Computed values

Formula; Symmetry; System; Theory; Remark; Result
Zr8Co2Rh; C2/m; -; DFT (r2SCAN); -; mean atomic volume 19.8 Å^3/atom
CrCu2S4; P-42m; -; r2SCAN+rVV10; -; "elastic constant C11 119 GPa; elastic constant C12 18.1 GPa; elastic constant C13 9.4 GPa; elastic constant C33 34.5 GPa; elastic constant C44 8.4 GPa; elastic constant C66 19.9 GPa"
K2Cd2W2Te4I3Cl3; R3; -; hybrid DFT (HSE06); -; calculated band gap 1.28 eV
Zr2HfMg3N6; C2/m; -; DFT (r2SCAN); -; energy separation between the two highest valence bands 0.00 eV
IGZO (InGaZnO4); P2/m; W_In–Ga_Zn center, an ordered alloy; hybrid DFT (HSE06); Ga_Zn–W_In(+4) may not be converged; total magnetic moment in charge state +4 0 μ_B
Fe7W6 mu phase; -; -; DFT (r2SCAN); -; bulk modulus B 219 GPa
FeSr2O3; Immm; -; DFT (r2SCAN); -; "shear elastic modulus 58 GPa; modulus of elasticity in tension 147 GPa"
Zn2OS; I-42d; S vacancy, in the growth that favours it most; r2SCAN with HSE06 band edges; further charges may be stable; "formation energy (charge +2, Fermi level at VBM) -2.10 eV; formation energy (charge +1, Fermi level at VBM) 0.03 eV; formation energy (charge 0, Fermi level at VBM) 1.65 eV"
ZnMgSi2O6(0 0 1) slab; C2/c; 5.0 Å film; DFT (r2SCAN); -; surface electron affinity (EA) 2.63 eV
GaPd6Sc; Cmmm; -; DFT (r2SCAN); -; bulk modulus B 163 GPa
ScYCTe; P-3m1; -; DFT (r2SCAN); -; mean atomic volume 20.3 Å^3/atom
Co2SbTe3; Pm; -; DFT (r2SCAN); -; total spin magnetic moment with spin-orbit coupling 1.01 μB per formula unit
CuB3O5; P212121; -; hybrid DFT (HSE06); -; mean atomic volume 10.6 Å^3/atom
a-ZrO2/CoZn interface; -; -; DFT (r2SCAN); a learned potential made the glass; "work function of the separated electrode 4.04 eV; work of separation W_sep without relaxation 1.06 J/m2"
NbCoRhZn; F-43m; -; r2SCAN + spin-orbit coupling; -; "anisotropy constant K -1.01 MJ/m³; E_MAE -0.35 meV per magnetic atom"
fcc Au (100)/α-GaGeTe (0001); -; -; r2SCAN+rVV10; -; "shortest interatomic distance across the interface 2.86 Å; interfacial dipole energy 0.955 eV"
LaCa6Te8; I4/mmm; Te_i⁰, 30-atom cell, from the pure elements; DFT (PBEsol); doubtful: a missing or small moment may come from starting with too little spin, or none; ΔEf 0.50 eV
Tl2CsAsCl6; R-3; -; r2SCAN+rVV10; -; "density of states effective mass for electrons 6.3 mₑ; effective density of states in the conduction band at 300 K 3.9e+20 per cm³; energy separation to the next conduction band 0.00 eV; effective mass of holes 3.4 mₑ; hole DOS mass mdh 3.1 mₑ; effective density of states in the valence band at 300 K 1.4e+20 per cm³"
PtZnSr3O6; R-3c; -; DFT (r2SCAN); -; "conduction-band effective mass parallel to the ab plane 9.1 mₑ; c-axis electron effective mass 6.9 mₑ"
Ra2HgO2Br2; C2/m; -; r2SCAN+rVV10; -; "effective electron mass at 11° to the a direction 0.41 mₑ; effective mass of electrons along the crystallographic b axis 0.46 mₑ; electron effective mass in a direction tilted 11 degrees from the perpendicular to the ab plane 0.48 mₑ"
La2ZnS4; P21/m; -; hybrid DFT (HSE06); -; calculated band gap 1.50 eV
Cu3PdSr4; Pmm2; -; DFT (r2SCAN); -; bulk modulus B 31 GPa
La2SeF4; P42/mnm; -; DFT (r2SCAN); -; conduction-band effective mass 2.50 mₑ
CoSrIO6; P312; -; DFT (r2SCAN); -; "Vzz(O) 12.6 ×10²¹ V/m²; EFG asymmetry (O) 0.83; magnitude of the O quadrupole coupling constant 7.80 MHz; highest O NQR frequency 2.12 MHz"